- Pd4Cu3Ge2 in C2/m, No. 12: r2SCAN meta-GGA width of hyperbolic range 0.00 eV, mean interband ε2 from 800 to 2500 nm 32
- SrLa2Zn6 in P6/mmm: r2SCAN meta-GGA width of hyperbolic range 0.00 eV, mean interband ε2 from 800 to 2500 nm 39
- FeCo5 in Cmmm: r2SCAN meta-GGA width of hyperbolic range 0.00 eV, mean interband ε2 from 800 to 2500 nm 30
- Zr4BiSb in I4mm, No. 107: r2SCAN meta-GGA width of hyperbolic range 0.00 eV, mean interband ε2 from 800 to 2500 nm 32